Computed values

* FeNi3 [Cmmm]: r2SCAN saturation magnetisation μ_0M_s 1.38 T, P(E_F) -66 % [lab value: FeNi3 (phase not stated): saturation magnetisation 1.22 T]
* trigonal La2PuS3 [P-3m1]: r2SCAN saturation magnetisation μ_0M_s 0.44 T, P(E_F) 17 %
* monoclinic InIrLa4 [C2/c]: r2SCAN saturation magnetisation μ_0M_s 0.037 T, P(E_F) 2 %
* tetragonal Ni5S4 [I-42m]: r2SCAN saturation magnetisation μ_0M_s 0.11 T, P(E_F) 4 %
* tetragonal Co4Mn3Si [I4/mmm]: r2SCAN saturation magnetisation μ_0M_s 1.69 T, P(E_F) 99 %
* monoclinic Ba3Ge2Zn4 [C2/m]: r2SCAN saturation magnetisation μ_0M_s 0.035 T, P(E_F) 9 %
* orthorhombic CoRh5Y6 [Cmmm]: r2SCAN saturation magnetisation μ_0M_s 0.027 T, P(E_F) 14 %
* rhombohedral I6K2NaV [R-3]: r2SCAN+U+rVV10 saturation magnetisation μ_0M_s 0.061 T
* trigonal O8S2TlV [P-3]: r2SCAN+U saturation magnetisation μ_0M_s 0.14 T
* tetragonal Ga2PdRh4Sc [P4/mmm]: r2SCAN saturation magnetisation μ_0M_s 0.12 T, P(E_F) -67 %
* monoclinic O8Ru2Tl [C2/m]: r2SCAN saturation magnetisation μ_0M_s 0.062 T, P(E_F) 96 %
* triclinic MnAu2(CN)8·8H2O [P-1]: r2SCAN+rVV10 saturation magnetisation μ_0M_s 0.11 T
* cubic CaFeY3 [Pm-3m]: r2SCAN saturation magnetisation μ_0M_s 0.005 T, P(E_F) 24 %
* Ba6AuZn2 [C2/m]: r2SCAN saturation magnetisation μ_0M_s 0.006 T, P(E_F) -1 %
* VCo2Ni2 [C2/m]: r2SCAN saturation magnetisation μ_0M_s 0.76 T, P(E_F) -50 %
* hexagonal Al3RuSi2Zr3 [P-62m]: r2SCAN saturation magnetisation μ_0M_s 0.022 T, P(E_F) -2 %
* Zr2Ni3Rh3 [Pmmm]: r2SCAN saturation magnetisation μ_0M_s 0.19 T, P(E_F) -44 %
* triclinic Li3Mn3NiO8 [P-1]: r2SCAN+U saturation magnetisation μ_0M_s 0.66 T
* monoclinic CoF6Ge2 [C2/c]: r2SCAN+U saturation magnetisation μ_0M_s 0.26 T
* trigonal AlO6PuSr [P-31c]: r2SCAN+U saturation magnetisation μ_0M_s 0.092 T
* hexagonal In3Ti3Zr [P63/m]: r2SCAN saturation magnetisation μ_0M_s 0.028 T, P(E_F) -12 %
* Ti3Fe2Cu [P4/mmm]: r2SCAN saturation magnetisation μ_0M_s 0.024 T, P(E_F) -14 %
* D03 Fe3Ni: r2SCAN saturation magnetisation μ_0M_s 2.36 T, P(E_F) -60 %
* tetragonal Cl4NaPu [P4/mmm]: r2SCAN+rVV10 saturation magnetisation μ_0M_s 0.39 T